anti-Ruddlesden–Popper Ba4As2O (I4/mmm, No. 139)
functional: r2SCAN+rVV10
remark: has imaginary modes
most imaginary phonon frequency: -94 cm-1
highest phonon frequency: 404 cm-1
highest longitudinal phonon frequency at gamma: 301 cm-1

monoclinic PbFeSe2O8 (C2/m, No. 12)
functional: r2SCAN+U
remark: has imaginary modes
most imaginary phonon frequency: -34 cm-1
highest phonon frequency: 937 cm-1
highest longitudinal phonon frequency at gamma: 937 cm-1

trigonal VRuBaO6 (P312, No. 149)
functional: r²SCAN
remark: has imaginary modes
most imaginary phonon frequency: -132 cm-1
highest phonon frequency: 700 cm-1

Bi2Fe2Ga2O9 (Pbam)
functional: r2SCAN+U
remark: has imaginary modes
most imaginary phonon frequency: -33 cm-1
highest phonon frequency: 877 cm-1
highest longitudinal phonon frequency at gamma: 877 cm-1

triclinic MgNa3HP2O8 (P-1, No. 2)
functional: r²SCAN
remark: has imaginary modes
most imaginary phonon frequency: -475 cm-1
highest phonon frequency: 1573 cm-1
highest longitudinal phonon frequency at gamma: 1573 cm-1

orthorhombic CsNbO9S2 (Pnma, No. 62)
functional: r²SCAN
remark: has imaginary modes
most imaginary phonon frequency: -30 cm-1
highest phonon frequency: 1365 cm-1
highest longitudinal phonon frequency at gamma: 1364 cm-1

FeAl2F9 (P-3m1)
functional: r2SCAN+U
remark: has imaginary modes
most imaginary phonon frequency: -63 cm-1
highest phonon frequency: 772 cm-1
highest longitudinal phonon frequency at gamma: 772 cm-1

rhombohedral Sr2BaTeO6 (R-3, No. 148)
functional: r²SCAN
remark: has imaginary modes
most imaginary phonon frequency: -19 cm-1
highest phonon frequency: 697 cm-1

In2HfF6 (C2/m)
functional: r2SCAN+rVV10
remark: has imaginary modes
most imaginary phonon frequency: -20 cm-1
highest phonon frequency: 596 cm-1

monoclinic CoLa4O8 (C2/c, No. 15)
functional: r2SCAN+U
remark: has imaginary modes
most imaginary phonon frequency: -25 cm-1
highest phonon frequency: 697 cm-1
highest longitudinal phonon frequency at gamma: 675 cm-1

orthorhombic TiCr2La2BaO9 (Cmmm, No. 65)
functional: r2SCAN+U
remark: has imaginary modes
most imaginary phonon frequency: -152 cm-1
highest phonon frequency: 798 cm-1